Formula & Space group & Functional & Volume [Å³/atom] \\
\hline
LiPt2Al & I4/mmm & DFT-r2SCAN & 13.3 \\